{"compound": "NiTaP8", "space_group": "#163", "method": "r²SCAN", "imaginary part of the interband dielectric function at 0.5 eV": 67, "imaginary part of the interband dielectric function at 0.75 eV": 43, "imaginary part of the interband dielectric function at 1 eV": 41, "imaginary part of the interband dielectric function at 1.25 eV": 35, "imaginary part of the interband dielectric function at 1.5 eV": 26, "imaginary part of the interband dielectric function at 2 eV": 19}
{"compound": "Al4CoSc2Si2", "space_group": "#139", "method": "r²SCAN", "worst-axis ρ0λ [×10⁻¹⁶ Ω m²]": 63.7}
{"compound": "Mg4NiGa3", "space_group": "Pmm2", "method": "r²SCAN", "cell volume per atom [Å3/atom]": 17.7}
{"compound": "Hf3Al4C6", "space_group": "R-3m", "method": "r²SCAN", "imaginary part of the interband dielectric function at 3 eV": 6.4, "imaginary part of the interband dielectric function at 5 eV": 6.2}
{"compound": "In6YLu", "space_group": "#123", "method": "PBEsol", "cell volume per atom [Å3/atom]": 23.5}
{"compound": "ZnCu2W", "space_group": "#123", "method": "HSE06", "formation energy per atom [eV atom⁻¹]": 0.18}
{"compound": "Ba3Bi2P4O16", "space_group": "#15", "method": "r²SCAN", "stiffness matrix element C11 [GPa]": 75.8, "stiffness matrix element C12 [GPa]": 42.6, "stiffness matrix element C13 [GPa]": 41.7, "stiffness matrix element C22 [GPa]": 121, "stiffness matrix element C23 [GPa]": 63.4, "stiffness matrix element C33 [GPa]": 80.6}
{"compound": "BeZnSe2", "space_group": "#122", "system": "vacancy on the Zn sublattice", "method": "r²SCAN with HSE06 band edges", "(1-/2-) defect level above the top of the valence band [eV]": 1.26, "(1-/2-) defect level below the bottom of the conduction band [eV]": 2.35}
{"compound": "Sn2AgCuLa", "space_group": "#119", "method": "r²SCAN", "Cu quadrupolar coupling constant CQ (absolute value) [MHz]": 6.72, "highest ν_NQR(Cu) [MHz]": 3.36, "silver electric field gradient (Vzz) [×10²¹ V/m²]": -3.48, "silver electric field gradient (EFG) asymmetry parameter": 0.00, "tin electric field gradient (Vzz) [×10²¹ V/m²]": 9.86, "tin electric field gradient (EFG) asymmetry parameter": 0.00}
{"compound": "low quartz (SiO2)", "system": "Al-for-Si substitution", "method": "DD-RSH-CAM", "remark": "further charges may be stable", "emission bandwidth at 300 K for electron capture by a center of charge 0 [eV]": 1.01}
{"compound": "LiRbSbCl6", "space_group": "#149", "method": "r²SCAN+rVV10 shifted to the HSE06 gap", "computed offset of the absorption onset above the band gap [eV]": 0.12, "direct optical absorption onset E_onset at 10 μm⁻¹ [eV]": 4.51, "direct-transition absorption coefficient α(589 nm) [per μm]": 0.00, "ideal solar cell efficiency η (thickness L = 0.5 μm, direct absorption) [%]": 3.8}
{"compound": "Pd2NiAs2", "space_group": "#72", "method": "r²SCAN", "perceptual lightness L*": 81, "CIELAB red-green coordinate a*": 1, "CIE 1976 b* coordinate": 1, "C*ab": 2}